Calculated properties

crystal & space group & theory & remark & result \\
\hline
RhKS2 & P-3m1, trigonal & GGA-PBEsol & - & volume of the conventional unit cell 78.90 Å³; number of atoms in the cell 4 \\
ordered TiS0.5Se1.5 & P3m1, trigonal & PBE+D3(BJ) & - & volume of the conventional unit cell (6 atoms) 119.4 Å³; volume per atom 19.91 Å³ \\
BN & R3m & HSE06 hybrid DFT & - & volume of the conventional unit cell (hexagonal axes, 42 atoms) 244.4 Å³ \\
ScKRbSbTe4 & P2/m, monoclinic & r2SCAN meta-GGA & - & volume of the conventional unit cell (8 atoms) 282.6 Å³; volume per atom 35.32 Å³ \\
YMn2Co2 & I4/mmm & GGA-PBEsol & not the ground state & volume of the conventional unit cell (Z = 2) 142.8 Å³ \\
Zn3Be2SSe4 & Cm, monoclinic & PET-MAD-S 1.6+D3(BJ) (machine-learned potential) & - & volume of the conventional unit cell (20 atoms) 386.8 Å³; volume per atom 19.34 Å³ \\
CrBe3O5H & P-3m1, trigonal & r2SCAN+rVV10 & - & volume of the conventional unit cell (20 atoms) 147.4 Å³ \\
AlCuGeSe4 & I-4, tetragonal & r2SCAN meta-GGA & - & volume of the conventional unit cell 327.9 Å³; number of atoms in the cell 14 \\
YGa2AlN4 & I-4m2 & GGA-PBEsol & - & volume of the conventional unit cell 171.6 Å³; number of atoms in the cell 16; volume per atom 10.72 Å³ \\
SnKScS4 & Imma, orthorhombic & GGA-PBEsol & - & volume of the conventional unit cell (Z = 4) 712.9 Å³ \\
BiSbTe3 & R3m & MACE-MPA-0+D3(BJ) (machine-learned potential) & - & volume of the conventional unit cell (hexagonal axes) 491.0 Å³; number of atoms in the cell 15; volume per atom 32.73 Å³ \\
ScLaO4 & Cm, monoclinic & MACE-MPA-0+D3(BJ) (machine-learned potential) & - & volume of the conventional unit cell 156.3 Å³; number of formula units Z 2 \\
In6Zr & Fm-3m, cubic & GGA-PBEsol & - & volume of the conventional unit cell (Z = 4) 690.1 Å³; volume per atom 24.65 Å³ \\
MgFeO3H & P3m1, trigonal & r2SCAN+rVV10 & - & volume of the conventional unit cell (Z = 1) 62.88 Å³; volume per atom 10.48 Å³ \\
ZnPt2La3Mg3 & P-62m, hexagonal & r2SCAN meta-GGA & - & volume of the conventional unit cell (9 atoms) 214.7 Å³ \\
Ag3PSe4 & Pmn21, orthorhombic & r2SCAN+rVV10 & - & volume of the conventional unit cell (Z = 2) 380.0 Å³; volume per atom 23.75 Å³ \\
ZnFe4Ti3 & P4/mmm, tetragonal & r2SCAN meta-GGA & - & volume of the conventional unit cell (8 atoms) 107.8 Å³; volume per atom 13.47 Å³ \\
BaPr2Mn3O9 & C2/m & PBE+U & - & volume of the conventional unit cell (60 atoms) 738.6 Å³ \\
Zn2CdMg2O5 & I-4m2, tetragonal & SevenNet-0 (machine-learned potential) & - & volume of the conventional unit cell (20 atoms) 264.1 Å³; volume per atom 13.20 Å³ \\
AuCs4Cl3 & Pm-3m, cubic & BEEF-vdW & - & volume of the conventional unit cell (Z = 1) 380.8 Å³ \\
cotunnite-type SnCl2 & Pnma, orthorhombic & rev-vdW-DF2 & - & volume of the conventional unit cell 321.8 Å³; number of formula units Z 4 \\
Ga2In3AlTe6 & Cm, monoclinic & r2SCAN meta-GGA & - & volume of the conventional unit cell (24 atoms) 671.4 Å³ \\
SnGe2C4Si & Ama2 & GGA-PBEsol & - & volume of the conventional unit cell 399.8 Å³; number of atoms in the cell 32; volume per atom 12.49 Å³ \\
ZrIn7Sc7PbF48 & P1, triclinic & r2SCAN0 & - & volume of the conventional unit cell 1025 Å³; number of atoms in the cell 64; volume per atom 16.02 Å³ \\
Mn2OF2 & Cc & r2SCAN meta-GGA & - & volume of the conventional unit cell (20 atoms) 248.2 Å³ \\
Pb4AuCo & I422, tetragonal & SevenNet-l3i5 (machine-learned potential) & - & volume of the conventional unit cell 296.6 Å³; number of formula units Z 2 \\
Ca3SrO4 & Pm-3m, cubic & r2SCAN meta-GGA & - & volume of the conventional unit cell 117.7 Å³; number of formula units Z 1 \\
Sc2Si3Ge & R-3m, rhombohedral & r2SCAN meta-GGA & - & volume of the conventional unit cell (hexagonal axes) 297.5 Å³; number of formula units Z 3 \\
TiO2 & P42/nmc & GGA-PBEsol & - & volume of the conventional unit cell (Z = 2) 58.14 Å³ \\
HfGe2TiO8 & I-4, tetragonal & MACE-MPA-0+D3(BJ) (machine-learned potential) & - & volume of the conventional unit cell 239.2 Å³; number of formula units Z 2; volume per atom 9.966 Å³ \\
YInSc2N4 & Cmmm, orthorhombic & PET-OMat-S (machine-learned potential) & - & volume of the conventional unit cell (16 atoms) 203.8 Å³; volume per atom 12.74 Å³ \\
In2CaP2 & P-6m2, hexagonal & HSE06+D3 & - & volume of the conventional unit cell 119.2 Å³; number of formula units Z 1; volume per atom 23.84 Å³ \\